Calculations on Li2PtO2 (No. 71) with PET-OMat-S (machine-learned potential) yield a volume of the conventional unit cell (Z = 2) of 107.6 Å³. With DFT (r2SCAN), we obtain for ScZr3N5 (No. 8) a volume of the conventional unit cell (Z = 2) of 236.5 Å³.